With HSE06 with spin–orbit coupling, we obtain for valence-band holes in barium zinc arsenide (Ba<sub>2</sub>ZnAs<sub>2</sub>) [Ibam] a thermoelectric power at 600 K and a carrier density of 1e+18 cm⁻³ of 688 uV/K, a thermoelectric power at 600 K and a carrier density of 1e+19 cm⁻³ of 490 uV/K, a thermoelectric power at 600 K and a carrier density of 1e+20 cm⁻³ of 294 uV/K and a thermoelectric power at 600 K and a carrier density of 1e+21 cm⁻³ of 103 uV/K.
Calculations on free carriers (electrons) in half-Heusler HfIrBi with r2SCAN with spin–orbit coupling (remark: The undoped crystal's own electrons and holes change the coefficient by 10 μV/K or more up to 10¹⁹ per cm³ at 300 K, up to 10¹⁹ at 600 K and up to 10¹⁹ at 900 K, and the second set's often at heavier doping and lower temperature too. Those values hang on the gap, and on giving electrons and holes the same relaxation time. HSE06 gives these bands no gap) yield a thermoelectric power at 600 K and a carrier density of 1e+18 cm⁻³ of -30 uV/K, a thermoelectric power at 600 K and a carrier density of 1e+19 cm⁻³ of -68 uV/K and a thermoelectric power at 600 K and a carrier density of 1e+20 cm⁻³ of -68 uV/K.
With HSE06 with spin–orbit coupling, we obtain for free carriers (electrons) in bismuth scandium aluminum oxide (Bi<sub>2</sub>ScAlO<sub>6</sub>) [P2<sub>1</sub>/c] a thermoelectric power at 600 K and a carrier density of 1e+18 cm⁻³ of -703 uV/K, a thermoelectric power at 600 K and a carrier density of 1e+19 cm⁻³ of -506 uV/K, a thermoelectric power at 600 K and a carrier density of 1e+20 cm⁻³ of -317 uV/K and a thermoelectric power at 600 K and a carrier density of 1e+21 cm⁻³ of -158 uV/K.
With HSE06 with spin–orbit coupling, we obtain for electrons in BiTeS [C2/m] a thermoelectric power at 600 K and a carrier density of 1e+18 cm⁻³ of -122 uV/K, a thermoelectric power at 600 K and a carrier density of 1e+19 cm⁻³ of -133 uV/K, a thermoelectric power at 600 K and a carrier density of 1e+20 cm⁻³ of -157 uV/K and a thermoelectric power at 600 K and a carrier density of 1e+21 cm⁻³ of -28 uV/K.
With r2SCAN with spin–orbit coupling, we obtain for holes in Ba2P2TeO9 [P-1] a thermoelectric power at 600 K and a carrier density of 1e+18 cm⁻³ of 730 uV/K, a thermoelectric power at 600 K and a carrier density of 1e+19 cm⁻³ of 532 uV/K, a thermoelectric power at 600 K and a carrier density of 1e+20 cm⁻³ of 333 uV/K and a thermoelectric power at 600 K and a carrier density of 1e+21 cm⁻³ of 130 uV/K.
With HSE06 with spin–orbit coupling, we obtain for free carriers (electrons) in CaZnSi<sub>3</sub>O<sub>8</sub> [P-1] a thermoelectric power at 600 K and a carrier density of 1e+18 cm⁻³ of -491 uV/K, a thermoelectric power at 600 K and a carrier density of 1e+19 cm⁻³ of -296 uV/K and a thermoelectric power at 600 K and a carrier density of 1e+20 cm⁻³ of -122 uV/K.
With HSE06 with spin–orbit coupling, we obtain for valence-band holes in Na(C<sub>2</sub>H<sub>5</sub>O<sub>2</sub>N)(NO<sub>3</sub>) [Cc] a thermoelectric power at 600 K and a carrier density of 1e+18 cm⁻³ of 734 uV/K, a thermoelectric power at 600 K and a carrier density of 1e+19 cm⁻³ of 535 uV/K, a thermoelectric power at 600 K and a carrier density of 1e+20 cm⁻³ of 336 uV/K and a thermoelectric power at 600 K and a carrier density of 1e+21 cm⁻³ of 136 uV/K.
With r2SCAN with spin–orbit coupling, we obtain for electrons in CaNbO2N [Pmc21] a thermoelectric power at 600 K and a carrier density of 1e+18 cm⁻³ of -740 uV/K, a thermoelectric power at 600 K and a carrier density of 1e+19 cm⁻³ of -542 uV/K, a thermoelectric power at 600 K and a carrier density of 1e+20 cm⁻³ of -345 uV/K and a thermoelectric power at 600 K and a carrier density of 1e+21 cm⁻³ of -156 uV/K.
Calculations on electrons in AgVTeO6 [P-31c] with HSE06 with spin–orbit coupling yield a thermoelectric power at 600 K and a carrier density of 1e+18 cm⁻³ of -632 uV/K, a thermoelectric power at 600 K and a carrier density of 1e+19 cm⁻³ of -434 uV/K, a thermoelectric power at 600 K and a carrier density of 1e+20 cm⁻³ of -241 uV/K and a thermoelectric power at 600 K and a carrier density of 1e+21 cm⁻³ of -71 uV/K.
Calculations on free carriers (electrons) in AgPSe [Pnma] with r2SCAN with spin–orbit coupling (remark: The undoped crystal's own electrons and holes change the coefficient by 10 μV/K or more up to 10²⁰ per cm³ at 300 K, up to 10²¹ at 600 K and up to 10²¹ at 900 K, and the second set's often at heavier doping and lower temperature too. Those values hang on the overlap, and on giving electrons and holes the same relaxation time. r2SCAN can close a real gap) yield a thermoelectric power at 600 K and a carrier density of 1e+18 cm⁻³ of -40 uV/K, a thermoelectric power at 600 K and a carrier density of 1e+19 cm⁻³ of -41 uV/K, a thermoelectric power at 600 K and a carrier density of 1e+20 cm⁻³ of -50 uV/K and a thermoelectric power at 600 K and a carrier density of 1e+21 cm⁻³ of -53 uV/K.
With HSE06 with spin–orbit coupling, we obtain for holes in Sr2AgBi [Fm-3m] a thermoelectric power at 600 K and a carrier density of 1e+18 cm⁻³ of -40 uV/K, a thermoelectric power at 600 K and a carrier density of 1e+19 cm⁻³ of -6 uV/K, a thermoelectric power at 600 K and a carrier density of 1e+20 cm⁻³ of 123 uV/K and a thermoelectric power at 600 K and a carrier density of 1e+21 cm⁻³ of 64 uV/K.
With r2SCAN with spin–orbit coupling, we obtain for valence-band holes in Li<sub>2</sub>SeO<sub>4</sub>·H<sub>2</sub>O [P2<sub>1</sub>] (remark: The holes are so heavy that they may hop rather than move in bands, which the calculation assumes) a thermoelectric power at 600 K and a carrier density of 1e+18 cm⁻³ of 868 uV/K, a thermoelectric power at 600 K and a carrier density of 1e+19 cm⁻³ of 670 uV/K, a thermoelectric power at 600 K and a carrier density of 1e+20 cm⁻³ of 472 uV/K and a thermoelectric power at 600 K and a carrier density of 1e+21 cm⁻³ of 273 uV/K.